Computed values

| crystal | space group | method | result |
|---|---|---|---|
| lutetium gold silicide LuAuSi | F-43m, cubic | r2SCAN | unit cell volume 253.0 Å³; number of formula units Z 4 |
| HfZrB4 | P6/mmm | TM | unit cell volume (6 atoms) 59.57 Å³; volume per atom 9.928 Å³ |
| gold copper indium telluride AuCuIn2Te4 | I-4, tetragonal | PET-OMAD-S (machine-learned potential) | unit cell volume (Z = 2) 499.7 Å³ |
| Y2AuO2 | I4/mmm | r2SCAN+D3(BJ) | unit cell volume (Z = 2) 175.3 Å³ |
| hafnium iridium silicide HfIrSi2 | Pmn21, orthorhombic | r2SCAN+rVV10 | unit cell volume (Z = 2) 119.9 Å³; volume per atom 14.99 Å³ |
| Sr2GeO4 | P21/m, monoclinic | r2SCAN | unit cell volume 220.2 Å³; number of atoms in the cell 14; volume per atom 15.73 Å³ |
| Cs5PtBi2 | R-3m | r2SCAN+rVV10 | unit cell volume (hexagonal axes) 1068 Å³; number of formula units Z 3 |
| GeO2 | Fm-3m | revPBE+D3(BJ) | unit cell volume 110.0 Å³; number of atoms in the cell 12; volume per atom 9.167 Å³ |
| hafnium nickel silicide HfNiSi | F-43m, cubic | PBEsol | unit cell volume (12 atoms) 187.2 Å³ |
| Mg4SSe3 | Cc, monoclinic | PBEsol | unit cell volume 805.7 Å³; number of formula units Z 4 |
| ZrHfSiGe | Pmm2, orthorhombic | PET-OMat-S (machine-learned potential) | unit cell volume (8 atoms) 148.7 Å³; volume per atom 18.59 Å³ |
| dolomite CaMgC2O6 | R-3, rhombohedral | PBE | unit cell volume (hexagonal axes) 330.9 Å³; number of atoms in the cell 30; volume per atom 11.03 Å³ |
| intermetallic NiInCu2 | I-4m2, tetragonal | HISS | unit cell volume (8 atoms) 108.0 Å³ |
| zirconium sulfide ZrS2 | R-3m, rhombohedral | rev-vdW-DF2 | unit cell volume (hexagonal axes) 408.7 Å³; number of formula units Z 6 |
| BiPt2O6 | P-31m | r2SCAN | unit cell volume (Z = 1) 113.9 Å³ |
| 4H-ZnS | P63mc | AM05 | unit cell volume 155.2 Å³; number of atoms in the cell 8 |